Computed values

Q: What does r2SCAN+rVV10 give for amorphous C63H22Si8N7 at 1.987 g/cm³ (remark: a learned potential made the glass; this method failed its lab check; its conductivities tend to be low)?
A: The Allen-Feldman thermal conductivity (600 K) is 1.37 W/(m K).

Task: estimate the r²SCAN result for Ge<sub>13</sub>Nd<sub>3</sub>Os<sub>4</sub> in Pm-3n.
Answer: states at Fermi level with spin-orbit coupling 0.47 per eV per atom